At the r²SCAN+rVV10 level, the (01-14) surface of Mg<sub>2</sub>ScS<sub>3</sub> (P-3m1) shows an E<sub>surf</sub> of 0.71 J m-2.